r2SCAN predicts that a (010)-oriented Ac₅InAs₄ surface [Cmcm] has an adsorption energy of whole H2 in r2SCAN of -0.11 eV.